Computed values

MgW4O12 (P1) / r2SCAN+U / formation energy per atom -2.24 eV per atom
Co2MoSi3 (P-4m2) / r²SCAN / volume per atom 13.3 Å^3/atom
zinc-blende indium arsenide, interstitial chromium atom (Cr_i) / r2SCAN+rVV10 with HSE06 band edges (remark: further charges may be stable) / trap level E_t − E_v (+2/+1) 0.09 eV / trap depth E_c − E_t (+2/+1) 0.33 eV
Ag2TiSnS4 (Pmn21) / r2SCAN shifted to the HSE06 gap / static index of refraction (electronic only) 2.90 / ε_∞ 8.39 / refractive index at 589 nm 3.71 / birefringence Δn at long wavelengths 0.350 / birefringence value (Δn) at λ = 589 nm 0.711 / direct-transition absorption onset at α = 1 × 10⁴ cm⁻¹ 1.89 eV